First-principles data

Ca$_{2}$ZnMoN$_{4}$ (Pmn2$_{1}$) was studied in r²SCAN, where its maximum Pockels coefficient r$_{max}$ equals 1.89 pm/V, its maximum n³r equals 25.2 pm/V and its largest n³r divided by the dielectric constant along the field equals 1.95 pm/V.